DFT results

Compound & Symmetry & Method & Shear modulus [GPa] & Young's modulus [GPa] \\
\hline
LiSc3Ru2 & P4/mmm, no. 123 & r2SCAN & 36 & 90 \\